DFT results

With r2SCAN+U, we obtain for calcite-type FeBO3 (R-3c) a hole eff. mass (ab plane) of 1.1 mₑ and a hole effective mass along c of 2.2 mₑ. With r2SCAN+rVV10, we obtain for Ga2GeTe4 (I-4) a hole eff. mass (ab plane) of 0.37 mₑ and a hole effective mass along c of 2.7 mₑ.